- C19H18O3 in P-1: r2SCAN+rVV10 energy above the convex hull 230 meV/atom, cohesive energy (E_coh) 5.03 eV atom⁻¹, crystal density 1.35 g/cc
- Mg3Cu4Ga in I4/mmm: r2SCAN+SOC D(E) averaged from about 0.2 eV below to about 0.2 eV above E_F 0.212 states/eV per atom
- Ba2As3O6Br in P21/m: r2SCAN meta-GGA electric field gradient V_zz at Br -4.06 ×10²¹ V/m², EFG asymmetry (Br) 0.72, abs(C_Q) for Br 30.3 MHz, Br NQR frequency ν_NQR (highest line) 16.4 MHz
- BaIrZnAl2 in P4/mmm: r2SCAN meta-GGA abs(C_Q) for Zn 46.2 MHz, Zn NQR frequency ν_NQR (highest line) 13.9 MHz, electric field gradient V_zz at Al -7.85 ×10²¹ V/m², EFG asymmetry (Al) 0.02, abs(C_Q) for Al 27.8 MHz, Al NQR frequency ν_NQR (highest line) 8.34 MHz
- ZnBeSi2N4 in I-4: Meep, on r2SCAN with the gap of HSE06 WGP extinction ratio at 193 nm 8.2 dB, transmittance of the wire-grid polariser at a wavelength of 193 nm 49 %
- Ba2MnZrS6 in P21/c: r2SCAN meta-GGA centroid of the occupied S 3p PDOS (E_F = 0) -2.16 eV
- BaLaAg3 in Cmcm: r2SCAN meta-GGA ρλ figure of merit along the worst transport axis 48.4 ×10⁻¹⁶ Ω m², spin polarisation of the current -1 %
- amorphous La61Si30Hf9 oxynitride with 38% N: r2SCAN meta-GGA (remark: a learned potential made the glass) total dielectric constant (electronic + ionic) 21.518
- Li2Mn2TiSe6 in P-31m: r2SCAN+rVV10 (remark: doubtful: it includes the strain energy of another functional's geometry) ΔH_f -1.09 eV atom⁻¹
- Zr5C2N3 in I4/mmm: DFT (PBEsol) stiffness matrix element C33 560.7 GPa, stiffness matrix element C44 153.1 GPa, Poisson's ratio (Voigt–Reuss–Hill average) 0.213, polycrystalline longitudinal sound velocity 8.355 km/s, polycrystalline shear wave velocity 5.043 km/s, Debye temperature from elastic constants 721.4 K
- NbPd6Ga in P4/mmm: r2SCAN meta-GGA absorption cross section per unit volume of a small sphere in water from 400 to 700 nm 9.2 μm²/μm³, absorption cross section per unit volume of a small sphere in water from 700 to 1350 nm 2.7 μm²/μm³
- Mg2NiCuGe2 in Ibam: r2SCAN meta-GGA rigidity modulus 40.6 GPa, Young's modulus of elasticity 105 GPa, Poisson ratio (ν) 0.30, crystal density 5.48 g/cc, bulk modulus −V(∂P/∂V) 86.2 GPa, universal anisotropy 0.13